Simulation summary

Crystal & Symmetry & Method & Result \\
\hline
tetragonal In5Ga2As7 & I-4m2, #119 & r2SCAN & volume of the conventional unit cell (28 atoms) 750.2 Å³ \\
tetragonal ZrPd2 & I4/mmm, #139 & WC & volume of the conventional unit cell (Z = 2) 100.9 Å³ \\
trigonal HfSnPtS6 & P-31m, #162 & r2SCAN+rVV10 & volume of the conventional unit cell 394.2 Å³; number of formula units Z 2 \\
tetragonal BaRuIn2Ga & P4/mmm, #123 & r2SCAN & volume of the conventional unit cell (5 atoms) 130.4 Å³ \\
HfSi5C6 & Pm & PBE & volume of the conventional unit cell (Z = 1) 136.6 Å³ \\
trigonal Rb3Cu2NiCl9 & P-3m1, #164 & r2SCAN+U & volume of the conventional unit cell (Z = 1) 345.2 Å³ \\
trigonal ordered HgSe0.25Te0.75 & P3m1, #156 & Stillinger-Weber (force field) & volume of the conventional unit cell 258.0 Å³; number of atoms in the cell 8 \\
monoclinic Y2FeAlO6 & P21/c, #14 & r2SCAN+U & volume of the conventional unit cell 215.6 Å³; number of atoms in the cell 20 \\
tetragonal Ti2InZn & P4/mmm, #123 & rVV10 & volume of the conventional unit cell 70.14 Å³; number of atoms in the cell 4 \\
NiPt & I41/amd & r2SCAN & volume of the conventional unit cell (8 atoms) 105.2 Å³ \\
hexagonal Hf4ZnN2S & P-6m2, #187 & PBEsol & volume of the conventional unit cell 116.6 Å³; number of formula units Z 1 \\
monoclinic C2H6N4S & C2/c, #15 & r2SCAN+rVV10 & volume of the conventional unit cell 962.0 Å³; number of atoms in the cell 104 \\